Computed values

HSE06+D3 gives CsAs4O6F (C2/m) a unit-cell volume of 420.2 Å³ and a number of formula units Z of 2.

r2SCAN meta-GGA predicts that half-Heusler ZrNiSn (F-43m) has a unit-cell volume of 228.7 Å³ and a number of formula units Z of 4.

r2SCAN meta-GGA gives Au8Sn3 (R-3c) a unit-cell volume (hexagonal axes) of 2592 Å³ and a number of formula units Z of 12.

r2SCAN meta-GGA predicts that TaMnNi14 (P4/mmm) has a unit-cell volume of 177.6 Å³ and a number of atoms in the cell of 16.